Simulation summary

## Ti$_{3}$RuCoCu (P4mm, no. 99)
HSE12 results
unit cell volume: 82.53 Å³
number of atoms in the cell: 6

## Ba2 Cr1 O6 Ru1 (P-3m1, No. 164)
DFT (r2SCAN) results
unit cell volume: 390.6 Å³
number of atoms in the cell: 30
volume per atom: 13.02 Å³

## Fe$_{2}$GeO$_{5}$ (Cmcm, no. 63)
DFT (r2SCAN) results
unit cell volume (Z = 4): 355.9 Å³

## NiPdGe (P$\bar{6}$2m, no. 189)
DFT (r2SCAN) results
unit cell volume: 120.3 Å³
number of atoms in the cell: 9

## Ba2Ga7Sn (P-4m2)
DFT (r2SCAN) results
unit cell volume: 235.8 Å³
number of atoms in the cell: 10

## LaReB$_{4}$ (Cmmm, no. 65)
DFT (r2SCAN) results
unit cell volume: 272.2 Å³
number of atoms in the cell: 24
volume per atom: 11.34 Å³

## ScCoRhSn (Pmmm, no. 47)
DFT-PBEsol results
unit cell volume (Z = 1): 61.64 Å³
volume per atom: 15.41 Å³

## Cu$_{3}$ZnGa$_{2}$ (P4/mmm, no. 123)
DFT-PBEsol results
unit cell volume: 77.47 Å³
number of atoms in the cell: 6
volume per atom: 12.91 Å³

## Ti4MgC2P (P-6m2)
DFT-PBEsol results
unit cell volume (8 atoms): 110.1 Å³

## rhombohedral germanium selenide (R3m, no. 160)
rev-vdW-DF2 results
unit cell volume (hexagonal axes, 6 atoms): 138.3 Å³
volume per atom: 23.05 Å³

## RbBiIn2I6 (R3)
DFT-PBEsol results
unit cell volume (hexagonal axes, 30 atoms): 1386 Å³

## SnSi$_{5}$ (P3m1, no. 156)
DFT-PBEsol results
unit cell volume (Z = 1): 133.1 Å³